Calculated properties

According to a learned potential, harmonic, at constant volume, without any electrons' part, on a structure that the potential relaxed and DFT didn't, Al₂Se₂S (Cc) has a harmonic vibrational heat capacity at T = 298 K using a machine-learning force field (MLFF) of 109.0 J/(mol K).
At the PET-OMat, harmonic, at constant volume, on a structure that the potential relaxed and DFT didn't level, CaAl₂TaS₆ (P1̄) shows a harmonic vibrational heat capacity at T = 298 K using a machine-learning force field (MLFF) of 218 J/(mol K).
At the PET-MAD, harmonic, at constant volume, on a structure that the potential relaxed and DFT didn't level, TiSi₃ (Imma) shows a harmonic vibrational heat capacity at T = 298 K using a machine-learning force field (MLFF) of 83.6 J/(mol K).
At the a learned potential, harmonic, at constant volume, on a structure that the potential relaxed and DFT didn't level, Na2BeF4 (Fddd) (element: Na) shows a harmonic vibrational heat capacity at T = 298 K using a machine-learning force field (MLFF) of 137.9 J/(mol K).
According to a learned potential, harmonic, at constant volume, without any electrons' part, on a structure that the potential relaxed and DFT didn't, Mo₄Mn₂Si₅ (Ibam) has a harmonic vibrational heat capacity at T = 298 K using a machine-learning force field (MLFF) of 238 J/(mol K).
At the PET-OMat, harmonic, at constant volume, on a structure that the potential relaxed and DFT didn't level, Hf₂GeN₄ (Pnma) shows a harmonic vibrational heat capacity at T = 298 K using a machine-learning force field (MLFF) of 129.5 J/(mol K).
According to PET-MAD, harmonic, at constant volume, on a structure that the potential relaxed and DFT didn't, Ca₂OSe (Pmmn) has a harmonic vibrational heat capacity at T = 298 K using a machine-learning force field (MLFF) of 89.2 J/(mol K).
At the PET-MAD, harmonic, at constant volume, on a structure that the potential relaxed and DFT didn't level, TiGa2Sn2 (Pn-3m) shows a harmonic vibrational heat capacity at T = 298 K using a machine-learning force field (MLFF) of 118.0 J/(mol K).
According to PET-OMat, harmonic, at constant volume, on a structure that the potential relaxed and DFT didn't, Cu₂HfO₄ (I4₁/a) has a harmonic vibrational heat capacity at T = 298 K using a machine-learning force field (MLFF) of 140.0 J/(mol K).
According to a learned potential, harmonic, at constant volume, without any electrons' part, on a structure that the potential relaxed and DFT didn't, LiNbO3-type ZnSnO₃ (R3c) has a harmonic vibrational heat capacity at T = 298 K using a machine-learning force field (MLFF) of 95.0 J/(mol K).
At the a learned potential, harmonic, at constant volume, without any electrons' part, on a structure that the potential relaxed and DFT didn't level, Ga₄N₃ (C2/m) shows a harmonic vibrational heat capacity at T = 298 K using a machine-learning force field (MLFF) of 137.2 J/(mol K).
At the PET-OMat, harmonic, at constant volume, on a structure that the potential relaxed and DFT didn't level, PbMnZrO5 (R-3) shows a harmonic vibrational heat capacity at T = 298 K using a machine-learning force field (MLFF) of 160.0 J/(mol K).
At the a learned potential, harmonic, at constant volume, without any electrons' part, on a structure that the potential relaxed and DFT didn't level, ordered Cd₀.₂Zn₀.₈O (Cmc2₁) shows a harmonic vibrational heat capacity at T = 298 K using a machine-learning force field (MLFF) of 39.8 J/(mol K).
According to a learned potential, harmonic, at constant volume, on a structure that the potential relaxed and DFT didn't, Ca2(CN2)F2 (P-3m1) has a harmonic vibrational heat capacity at T = 298 K using a machine-learning force field (MLFF) of 131.6 J/(mol K).
At the PET-MAD, harmonic, at constant volume, on a structure that the potential relaxed and DFT didn't level, Mg₃SnP₂Se₂ (Pmc2₁) shows a harmonic vibrational heat capacity at T = 298 K using a machine-learning force field (MLFF) of 180.0 J/(mol K).
At the PET-OMat, harmonic, at constant volume, on a structure that the potential relaxed and DFT didn't level, Sr3Cu2O4 (Cmcm) shows a harmonic vibrational heat capacity at T = 298 K using a machine-learning force field (MLFF) of 200.7 J/(mol K).